DFT results

* hcp iron (space group P6_3/mmc), -1.5% biaxial strain in the (11-20) plane: PBEsol+DMFT highest long-lived on-site d-electron moment in the paramagnetic (PM) phase 0.283 Bohr magnetons, max. d-shell μ_inst 1.832 Bohr magnetons, mass enhancement factor 1.506